{"formula": "Zn2SeTe", "sg": "R3m, No. 160", "xc": "DFT (LDA)", "remark": "without LO-TO splitting", "highest-frequency Γ mode without LO–TO splitting [1/cm]": 223}
{"formula": "HfMo3N4", "sg": "P-6m2, No. 187", "xc": "PET-MAD-S 1.6 (machine-learned potential)", "remark": "without LO-TO splitting", "highest-frequency Γ mode without LO–TO splitting [1/cm]": 653}
{"formula": "Bi2O2S", "sg": "P-3m1, No. 164", "xc": "DFT-PBEsol", "remark": "without LO-TO splitting", "highest-frequency Γ mode without LO–TO splitting [1/cm]": 376}
{"formula": "Be", "sg": "P63/mmc", "xc": "DFT-PBEsol", "remark": "without LO-TO splitting", "highest-frequency Γ mode without LO–TO splitting [1/cm]": 696}